{"formula": "Y3GaInN5", "sg": "Imm2", "xc": "vdW-DF3-opt2", "unit cell volume [Å³]": 268.9, "number of atoms in the cell": 20, "volume per atom [Å³]": 13.45}
{"formula": "LiZr2Ni2", "sg": "P4/mbm", "xc": "r2SCAN meta-GGA", "volume of the conventional unit cell (Z = 2) [Å³]": 166.5}
{"formula": "ZnLa2N2", "sg": "I4/mmm", "xc": "r2SCAN meta-GGA", "cell volume (Z = 2) [Å³]": 180.6}
{"formula": "ScIn3AlN5", "sg": "Imm2", "xc": "MACE-MPA-0 (machine-learned potential)", "unit cell volume [Å³]": 290.7, "number of formula units Z": 2}